Pb2NiWO6 (Fm-3m) by r2SCAN+U => electric field gradient asymmetry η at the tungsten nucleus 0.00, oxygen electric field gradient (Vzz) 1.86 ×10²¹ V/m², electric field gradient asymmetry η at the oxygen nucleus 0.00, O NQCC (absolute value) 1.15 MHz, frequency of the uppermost O NQR line 0.346 MHz
AgCuHgGeSe4 (I-4) by r2SCAN+rVV10 => electric field gradient asymmetry η at the silver nucleus 0.00, copper electric field gradient (Vzz) -1.76 ×10²¹ V/m², electric field gradient asymmetry η at the copper nucleus 0.00, Cu NQCC (absolute value) 9.39 MHz, frequency of the uppermost Cu NQR line 4.69 MHz
SrNiRuP2 (I-4m2) by DFT-r2SCAN => electric field gradient asymmetry η at the ruthenium nucleus 0.00, Ru NQCC (absolute value) 8.08 MHz, frequency of the uppermost Ru NQR line 2.43 MHz, phosphorus electric field gradient (Vzz) 1.79 ×10²¹ V/m², electric field gradient asymmetry η at the phosphorus nucleus 0.32
Hf3Ir2Ga3 (P-62m) by DFT-r2SCAN => electric field gradient asymmetry η at the hafnium nucleus 0.40, gallium electric field gradient (Vzz) -6.78 ×10²¹ V/m², electric field gradient asymmetry η at the gallium nucleus 0.03
Fr2OsO2F4 (C2/m) by DFT-r2SCAN => electric field gradient asymmetry η at the francium nucleus 0.97, oxygen electric field gradient (Vzz) -7.38 ×10²¹ V/m², electric field gradient asymmetry η at the oxygen nucleus 0.03, O NQCC (absolute value) 4.57 MHz, frequency of the uppermost O NQR line 1.37 MHz
LiSr4B3N6 (Im-3m) by DFT-r2SCAN => electric field gradient asymmetry η at the boron nucleus 0.00, B NQCC (absolute value) 3.40 MHz, frequency of the uppermost B NQR line 1.70 MHz, nitrogen electric field gradient (Vzz) -0.59 ×10²¹ V/m², electric field gradient asymmetry η at the nitrogen nucleus 0.00, N NQCC (absolute value) 0.289 MHz
Co2AuGe4 (R-3m) by DFT-r2SCAN => electric field gradient asymmetry η at the cobalt nucleus 0.00
MoNi3Pt (P-1) by DFT-r2SCAN => electric field gradient asymmetry η at the molybdenum nucleus 0.52